Mn2Co4Zn2C (I4/mmm)
functional: r²SCAN
net magnetic moment: 1.22 μB/atom

Cmcm SrSn(001) on Ia-3 La2O3(110)
functional: r²SCAN+rVV10 with HSE06 band edges
remark: this method failed a lab check: a barrier's change between two metals on one substrate
electron barrier: 1.57 eV
hole barrier: 3.34 eV

Pd₅Si (Cm, #8)
functional: r²SCAN
nearest neighbours (Pd–Si): 2.33 Å

Mg3Si4O10(OH)2 (P-1), holes
functional: r²SCAN+SOC
remark: The holes are so heavy that they may hop rather than move in bands, which the calculation assumes
Seebeck coefficient at 900 K (doping 1e+18 per cm³): 871 μV/K
Seebeck coefficient at 900 K (doping 1e+19 per cm³): 672 μV/K
Seebeck coefficient at 900 K (doping 1e+20 per cm³): 474 μV/K
Seebeck coefficient at 900 K (doping 1e+21 per cm³): 276 μV/K